## cubic AlN in F-43m, Co incorporated on the Al sublattice, 1 in 27
PBEsol results
M_tot per cell: 4 μB
maximum spin magnetic moment on a single atom: 2.525 μB

## cubic AlNaCs2F6 in Fm-3m, neutral antisite Na on the Al sublattice, 40-atom cell
PBEsol results
M_tot per cell: 2 μB
maximum spin magnetic moment on a single atom: 0.212 μB

## monoclinic Mn2Cl2BrI in Cm, neutral I vacancy defect, 24-atom cell
DD-RSH-CAM results
M_tot per cell: 1 μB
maximum spin magnetic moment on a single atom: 4.718 μB

## HfRhNi2 in P4/mmm, Cu substituting for Rh, 1 in 8
PBEsol results
remark: doubtful: two programs disagree under PBEsol
M_tot per cell: 0.000 μB